Computed values

Calculations on Lu17Al6RuO36 [P1] with r²SCAN yield a unit cell volume of 739.2 Å³, a number of formula units Z of 1 and a volume per atom of 12.32 Å³. With PBEsol, we obtain for Sc5Sb4Te [I4/m] a unit cell volume (20 atoms) of 488.7 Å³ and a volume per atom of 24.43 Å³. Calculations on ordered NbTe1.75S0.25 [P3m1] with r2SCAN+D3(BJ) yield a unit cell volume of 304.4 Å³ and a number of atoms in the cell of 12. Calculations on NiAuIn [Imma] with BLYP yield a unit cell volume of 244.5 Å³, a number of formula units Z of 4 and a volume per atom of 20.38 Å³. Calculations on Sb3Te7 [C2/m] with r2SCAN+rVV10 yield a unit cell volume of 1302 Å³ and a number of atoms in the cell of 40. Calculations on ferroelectric LiTaO3 [R3c] with r²SCAN yield a unit cell volume (hexagonal axes) of 315.8 Å³ and a number of atoms in the cell of 30. Calculations on NbNiSi [P63mc] with LDA yield a unit cell volume of 79.37 Å³, a number of formula units Z of 2 and a volume per atom of 13.23 Å³. With PBE, we obtain for AlGa3O6 [Cm] a unit cell volume of 213.7 Å³, a number of formula units Z of 2 and a volume per atom of 10.68 Å³. Calculations on Ti4Ga2AlGe5 [I-4m2] with r²SCAN yield a unit cell volume of 381.8 Å³ and a number of formula units Z of 2. Calculations on Ba3In2O5Se [P4/mmm] with r²SCAN yield a unit cell volume (11 atoms) of 209.1 Å³ and a volume per atom of 19.01 Å³. With PBE, we obtain for Ba2MgCd3Sb4 [P3m1] a unit cell volume of 331.8 Å³ and a number of formula units Z of 1. Calculations on GdIrCu [Imma] with r2SCAN+rVV10 yield a unit cell volume of 203.4 Å³, a number of formula units Z of 4 and a volume per atom of 16.95 Å³. With r²SCAN, we obtain for ScTaCr4 [F-43m] a unit cell volume of 337.2 Å³, a number of atoms in the cell of 24 and a volume per atom of 14.05 Å³. With r²SCAN, we obtain for Ba2PdAu [P4/mmm] a unit cell volume of 121.0 Å³, a number of atoms in the cell of 4 and a volume per atom of 30.25 Å³. Calculations on Sc2FeNiO6 [P21/c] with PBE+U yield a unit cell volume (20 atoms) of 208.2 Å³ and a volume per atom of 10.41 Å³. With PBEsol+D3, we obtain for Cd2Zn2SiGeS8 [C2/m] a unit cell volume of 535.1 Å³ and a number of formula units Z of 2.